First-principles data

## V6Pd2CuAu in Amm2
HSE06 hybrid DFT results
unit cell volume: 274.7 Å³
number of formula units Z: 2